First-principles data

Crystal, Symmetry, Theory, Result
Y2ScNiCu2Al3, "Amm2, no. 38", r2SCAN, formation energy -0.52 eV/atom
MnFe4Al3, "P4/mmm, no. 123", r2SCAN, volume 12.8 Å³/atom